DFT results

* Mg4LaAg [P4/mmm]: GGA-PBEsol unit cell volume 137.7 Å³, number of atoms in the cell 6
* NH4AlCl4 [I4_1/a]: r2SCAN+rVV10 unit cell volume (Z = 4) 688.4 Å³, volume per atom 17.21 Å³
* ordered Hf0.625Zr0.375N [Cm]: GGA-PBEsol unit cell volume 368.1 Å³, number of atoms in the cell 32
* Y2Co2B2CN [P4mm]: r2SCAN meta-GGA unit cell volume 92.72 Å³, number of formula units Z 1
* Tl2GaAl2N5 [I-4m2]: GGA-PBEsol unit cell volume (Z = 2) 261.5 Å³
* Pt2Co2GeSi3 [Pm]: PET-OMAD-S (machine-learned potential) unit cell volume (8 atoms) 106.8 Å³
* Ca2PdAuP2 [Amm2]: r2SCAN+SOC unit cell volume (Z = 2) 243.9 Å³
* Mg6Co4ZnCdSi4 [Cm]: SevenNet-l3i5 (machine-learned potential) unit cell volume 490.0 Å³, number of formula units Z 2
* orthorhombic barium metasilicate: r2SCAN meta-GGA unit cell volume 321.6 Å³, number of atoms in the cell 20
* NaClO3 [P213]: r2SCAN meta-GGA unit cell volume 279.6 Å³, number of formula units Z 4
* Ag2Hg4Ni3F30 [P-1]: r2SCAN+rVV10 unit cell volume (Z = 1) 493.0 Å³
* Zn4SeS2Te [Cm]: HSE06 hybrid DFT unit cell volume 366.8 Å³, number of formula units Z 2, volume per atom 22.92 Å³
* TiSiC2 [P3m1]: GGA-PBE unit cell volume 47.15 Å³, number of formula units Z 1
* scandium orthotantalate [I4_1/amd]: PET-OMAD-S (machine-learned potential) unit cell volume (24 atoms) 311.0 Å³
* In2Ga2S3Se [P3m1]: PBEsol+D3(BJ) unit cell volume (8 atoms) 184.7 Å³, volume per atom 23.09 Å³
* Ca4NiO5 [R-3m]: r2SCAN+U unit cell volume (hexagonal axes) 759.6 Å³, number of atoms in the cell 60
* Ra3Mg2Hg [P4/mmm]: GGA-PBEsol unit cell volume (6 atoms) 243.1 Å³
* Ge3SbTe6 [P2_1/m]: r2SCAN+rVV10 unit cell volume (20 atoms) 590.6 Å³
* PtZn2 [Fm-3m]: rSCAN unit cell volume 204.9 Å³, number of atoms in the cell 12, volume per atom 17.07 Å³
* sphalerite-type cadmium(II) telluride: MACE-MPA-0+D3(BJ) (machine-learned potential) unit cell volume (Z = 4) 280.8 Å³
* KAgMgS2 [P2/c]: r2SCAN meta-GGA unit cell volume (Z = 2) 254.6 Å³, volume per atom 25.46 Å³
* ordered AlP0.6As0.4 [R3m]: vdW-DF-C09 unit cell volume (hexagonal axes) 655.1 Å³, number of atoms in the cell 30, volume per atom 21.84 Å³
* GeSiO4 [P2_1]: MACE-MPA-0+D3(BJ) (machine-learned potential) unit cell volume 174.1 Å³, number of formula units Z 2
* Sc3HfZr2Ir6 [Cmmm]: HSE06 hybrid DFT unit cell volume 410.4 Å³, number of atoms in the cell 24